First-principles data

| crystal | symmetry | case | theory | remark | result |
|---|---|---|---|---|---|
| SrCu₆Sn₂ | P4/mmm | - | r²SCAN | - | interband ε2 (0.5 eV) 61; interband ε2 (0.75 eV) 43; interband ε2 (1 eV) 29; interband ε2 (1.25 eV) 21; interband ε2 (1.5 eV) 19; interband ε2 (2 eV) 16 |
| MnRh₃Zn₄ | P4/mmm | - | r²SCAN | - | bulk modulus 158 GPa |
| amorphous Si:H (49 at.% H, 1.983 g/cm3) | - | - | r²SCAN | a learned potential made the glass | static dielectric constant 10.161 |
| Y₂MgIn | Fm3̄m | - | r²SCAN | - | states at the Fermi level 0.65 per eV per atom |
| Sc₄O₂SbTe | P6̄m2 | - | SevenNet-0 (machine-learned potential) | - | energy of formation -1.82 eV/atom |
| Ba₃Y₂Ag₂O₅Te₂ | Cmc2₁ | - | r²SCAN | - | net moment 0.00 μB/atom |
| Zr₂GeO₆ | P2/c | - | r²SCAN | - | volume 10.8 Å³/atom |
| TiTa2Se6 | C2/m | - | r2SCAN+rVV10 | - | states at Fermi level with spin-orbit coupling 0.46 per eV per atom |
| Sn/GaP(110) | - | - | r2SCAN with HSE06 band edges | this method failed a lab check: a barrier's change between two contacts on one III–V crystal; this method failed a lab check: a barrier's change between two nitrides or other such compounds on Si or Ge | electron barrier 1.34 eV; hole barrier 0.89 eV |
| LiMgGaF₆ | P4₂nm | - | r2SCAN0 | - | static permittivity 5.8 |
| Ca₂InRuO₆ | P2₁/c | - | r²SCAN | - | gap slope with pressure 1.9 meV/GPa; calculated gap slope with log volume -0.30 eV; calculated least direct gap slope with log volume -0.33 eV; log moment slope with log volume 0.09; hydrostatic bulk modulus 163 GPa |
| Al₂Ti₇O₁₅ | C2/m | - | r2SCAN+U | - | energy of formation -3.25 eV/atom |
| ordered In₀.₇₅Al₀.₂₅ | P4/mmm | - | r²SCAN | - | unscreened plasma energy of free electrons 10.01 eV; lowest plasmon 11.64 eV; plasmonic quality −ε1/ε2 at 633 nm 3.5; sunlight absorbed by an opaque piece 8 %; daylight through a 10 nm film 13 %; width of hyperbolic range 0.00 eV |
| Cu₂CdSiSe₄ | Pmn2₁ | nitrogen replacing selenium, site 2a at 0 0.29 0.16, in the growth that favours it most | r2SCAN with HSE06 band edges | further charges may be stable | formation energy with Fermi level in mid gap 2.58 eV |
| (110)-oriented Ir₃Sn₇ surface | Im3̄m | terminated by a half-occupied layer of Sn, with Ir beneath | r²SCAN | - | work function 4.36 eV |
| Ga₅As₃S₃ | Pmm2 | at 600 K | r²SCAN | - | frequency below which heat is carried (50%) 45 cm-1; frequency below which heat is carried (90%) 102 cm-1 |
| Ti₂CuGe | P4/mmm | on the lattice of Ti2CuSn | PET-OMat-S (machine-learned potential) | - | lowest optical phonon at the zone centre (negative if imaginary) 97.57 cm⁻¹ |
| MgLa₂SiSe₆ | R3̄ | - | GGA-PBEsol | - | mean electron mass 0.63 m_e |
| calcium indate | Fd3̄m | -3.6% biaxial strain in the (001) plane | SevenNet-0 (machine-learned potential) | - | lowest optical phonon at the zone centre (negative if imaginary) 75.68 cm⁻¹ |
| Cd₃Tl₂Sb₃ | C2/m | - | r2SCAN+rVV10 | - | energy above hull 0.0 meV/atom; cohesive energy 2.24 eV/atom; density 7.91 g/cm³; formation energy with spin-orbit coupling -0.077 eV/atom |
| BaPd₄P₂ | P4₂/mnm | - | r²SCAN | - | net moment 0.00 μB/atom |
| CuAl₃ | Pnma | - | r²SCAN | - | volume 15.2 Å³/atom |
| Ca₂MgAl₂Si₃O₁₂ | P1 | n-type conduction | HSE06 with spin–orbit coupling | - | Seebeck coefficient at 900 K (doping 1e+18 per cm³) -531 μV/K; Seebeck coefficient at 900 K (doping 1e+19 per cm³) -335 μV/K; Seebeck coefficient at 900 K (doping 1e+20 per cm³) -153 μV/K |
| Bi₂Al₄O₉(001) [Pbam] on a PbTiO₃(100) [P4mm] substrate | - | - | r2SCAN+rVV10 | - | work of separation 0.95 J/m²; shortest distance across 1.97 Å; interface dipole -0.31 eV |